Computed values

Q: What does r2SCAN+rVV10 give for triclinic C28H22CuN4O6 [P-1]?
A: The distance to the next valence band of its spin is 0.23 eV and the distance to the valence top of the other spin is 0.16 eV.

Task: estimate the r2SCAN+U result for monoclinic O4 Ta1 V1 [P2/c].
Answer: distance to the next valence band of its spin 0.00 eV

Q: What does r²SCAN give for triclinic Ac2 Au1 Ir1 O8 [P-1]?
A: The distance to the next valence band of its spin is 0.13 eV.

Q: What does r²SCAN give for monoclinic Ag2 F6 Sr1 [P2_1/m]?
A: The distance to the next valence band of its spin is 0.00 eV.

Q: What does r2SCAN+U give for cubic As1 Fe1 O6 Sr2 [Fm-3m]?
A: The distance to the next valence band of its spin is 0.02 eV.

Q: What does r²SCAN give for tetragonal sodium iron arsenide (NaFeAs) [P4/nmm]?
A: The distance to the next valence band of its spin is 0.65 eV.

Task: estimate the r2SCAN+rVV10 result for Tl5NpS5 [P-1].
Answer: distance to the next valence band of its spin 0.05 eV

Q: What does r2SCAN+U give for tetragonal Ba1 Mg30 Ni1 O32 [P4/mmm]?
A: The distance to the next valence band of its spin is 0.94 eV.

Task: estimate the r2SCAN+U result for monoclinic Li2 Mn1 O8 P2 V1 [P2_1/m].
Answer: distance to the next valence band of its spin 0.04 eV

Task: estimate the r2SCAN+rVV10 result for Tl3Sc3PaS8 [R-3m].
Answer: distance to the next valence band of its spin 1.14 eV

Q: What does r2SCAN+U give for Mn2(HPO3)F2 [Pnma]?
A: The distance to the next valence band of its spin is 0.00 eV.

Q: What does r2SCAN+U give for triclinic Mn2 Ni3 O24 P6 Ti1 [P1]?
A: The distance to the next valence band of its spin is 0.02 eV.